Simulation summary

r²SCAN run on Ca₂Fe₂Co₃C₄ (space group Fmmm, #69) finished: B0 = 197 GPa